First-principles data

formula	space group	functional	result
UPd4Al	F-43m, No. 216	rVV10	volume of the conventional unit cell (Z = 4) 430.4 Å³
Fe2Co	P-3m1	SevenNet-l3i5 (machine-learned potential)	conventional cell volume (Z = 2) 70.37 Å³
CaCu5	P6/mmm, No. 191	DFT (LDA)	conventional cell volume 83.23 Å³; number of atoms in the cell 6
Sc4Hf4Ge7Se21	P3, No. 143	r²SCAN+D4	volume of the unit cell 891.0 Å³; number of atoms in the cell 36
MoCu	P63/mmc, No. 194	DFT (LDA)	unit cell volume (Z = 2) 57.83 Å³
Gd2FeRh5B2	P4/mbm	PBE+U	unit cell volume 291.6 Å³; number of formula units Z 2
Ge2Sb2Te5	Cm, No. 8	DFT-PBE	volume of the conventional unit cell (18 atoms) 579.1 Å³
CsBrF2	R-3m, No. 166	DFT-r2SCAN	volume of the unit cell (hexagonal axes) 371.8 Å³; number of formula units Z 3; volume per atom 30.98 Å³